First-principles data

Compound, Space group, Theory, Valence-band separation Ev1 − Ev2 [eV]
La3Ga3Al2SnO14, "P321, #150", DFT-r2SCAN, 0.00
CaBi2F8, "C2/m, #12", DFT-r2SCAN, 0.24
LaNdN2, R-3m, DFT-r2SCAN, 0.01
type-I clathrate elemental silicon, -, DFT-r2SCAN, 0.00